GGA-PBEsol gives B2 TiRu a volume of the conventional unit cell (Z = 1) of 28.26 Å³.

HSE gives As1 B2 N1 (P-4m2) a volume of the conventional unit cell (4 atoms) of 37.68 Å³.

GGA-PBE predicts that clausthalite (PbSe) has a volume of the conventional unit cell (Z = 4) of 243.3 Å³.

MS-B86bl predicts that NaCl-type HfC has a volume of the conventional unit cell (8 atoms) of 99.39 Å³.

r²SCAN gives Ge3 Se5 Sn3 Te1 (C2/m) a volume of the conventional unit cell of 613.7 Å³, a number of formula units Z of 2 and a volume per atom of 25.57 Å³.

r²SCAN predicts that Al (P6/mmm) has a volume of the conventional unit cell of 111.4 Å³ and a number of atoms in the cell of 5.

r²SCAN predicts that Ba1 Cs1 F1 Te1 (P4/nmm) has a volume of the conventional unit cell (Z = 2) of 276.0 Å³ and a volume per atom of 34.50 Å³.

PET-MAD-S 1.6 (machine-learned potential) predicts that Al8 Ca1 La3 (P3m1) has a volume of the conventional unit cell of 268.5 Å³ and a number of atoms in the cell of 12.

GGA-PBE predicts that α-VIr (Cmmm) has a volume of the conventional unit cell (Z = 4) of 110.5 Å³ and a volume per atom of 13.81 Å³.

PET-OMAD-S (machine-learned potential) predicts that Hf1 N4 Si2 (Cc) has a volume of the conventional unit cell (Z = 4) of 296.8 Å³.

GGA-PBEsol gives Co1 Fe1 Ge3 Mn3 (P6322) a volume of the conventional unit cell (16 atoms) of 200.9 Å³ and a volume per atom of 12.56 Å³.

MACE-MPA-0 (machine-learned potential) predicts that spinel Co3S4 has a volume of the conventional unit cell of 800.2 Å³ and a number of atoms in the cell of 56.